Calculated properties

LiCoAl2 in Fm-3m | PBEsol | total spin moment: 0.00 μB/formula unit
Co7GeSi6 in P4/mmm | r2SCAN (remark: another spin order may be lower) | total spin moment: 5.58 μB/formula unit